Calculated properties

At the HSE06+SOC level, electrons in Hf2Pd2AlBi (space group I-42d) shows a peak τ-scaled power factor σS²/τ at 300 K of 10 ×10¹⁰ W/(m K² s), a peak τ-scaled power factor σS²/τ at 600 K of 28 ×10¹⁰ W/(m K² s) and a peak τ-scaled power factor σS²/τ at 900 K of 50 ×10¹⁰ W/(m K² s). According to r²SCAN+rVV10, defect stannite ZnIn2Se4 (space group I-42m) (remark: without LO-TO splitting) has a highest Γ-point phonon frequency of 228 1/cm. At the LDA level, HfSe<sub>6</sub>SnSr<sub>2</sub> (space group P4mm, #99) shows a DOS within ~0.2 eV of E<sub>F</sub> of 0.420 states/eV per atom. According to PBEsol, AuMg<sub>4</sub>Tl (space group I422, #97) (remark: without LO-TO splitting) has a highest Γ-point phonon frequency of 250 1/cm.